First-principles data

1. Pna21 MgSiN2(100) on Pmn21 Cu2CdGeS4(110): r2SCAN+rVV10 with HSE06 band edges valence offset (film less substrate) -1.51 eV, conduction offset (film less substrate) 2.38 eV
2. rhombohedral KPrS₂(0001)/hexagonal MoSe₂(0001): r2SCAN+rVV10 with HSE06 band edges (remark: 4f levels left out) valence offset (film less substrate) 0.685 eV, conduction offset (film less substrate) 2.36 eV
3. orthorhombic antiperovskite Ba₃GeO(010)/orthorhombic CaTiO₃(010): r2SCAN+rVV10 with HSE06 band edges valence offset (film less substrate) 3.67 eV, conduction offset (film less substrate) 0.324 eV
4. sillenite-type Bi₁₂GeO₂₀(100)/cubic GaN(100): r2SCAN+rVV10 with HSE06 band edges valence offset (film less substrate) -0.413 eV
5. tetragonal ZnGeP₂(100)/cubic GaP(100), fit 2: r2SCAN+rVV10 with dielectric-dependent hybrid r2SCAN band edges (remark: not checked against measurements) valence offset (film less substrate) 0.14 eV, conduction offset (film less substrate) -0.29 eV
6. R-3m KSmS2(10-14) on P-4m2 Si3Ge(210) [diamond structure (310)]: r2SCAN+rVV10 with HSE06 band edges (remark: 4f levels left out) valence offset (film less substrate) -1.58 eV, conduction offset (film less substrate) 0.684 eV
7. I4/mcm TlInTe2(100) on P-3m1 Ge2Sb2Te5(0001): r2SCAN+rVV10 with HSE06 band edges valence offset (film less substrate) -0.79 eV, conduction offset (film less substrate) -0.21 eV
8. Pnma SrZrO3(010) on Fd-3m Ge(100): r2SCAN+rVV10 with HSE06 band edges (remark: this method missed its lab check) valence offset (film less substrate) -3.36 eV, conduction offset (film less substrate) 1.27 eV
9. cubic AlSb(110)/tetragonal Ga₂AsP(112) [zincblende (110)]: r2SCAN+rVV10 with HSE06 band edges valence offset (film less substrate) 0.0970 eV, conduction offset (film less substrate) -0.109 eV
10. tetragonal AlGaAs₂(100) [zincblende (110)]/cubic Ge(110): HSE06 (remark: not checked against measurements) valence offset (film less substrate) -0.92 eV, conduction offset (film less substrate) 0.13 eV
11. F-43m GaSb(100) on I-42d CuAlTe2(001), fit 2: r2SCAN+rVV10 with dielectric-dependent hybrid r2SCAN band edges (remark: not checked against measurements) valence offset (film less substrate) 0.38 eV, conduction offset (film less substrate) -1.29 eV
12. B3 BeTe(110)/cubic InP(110): r2SCAN+rVV10 with HSE06 band edges valence offset (film less substrate) 0.03 eV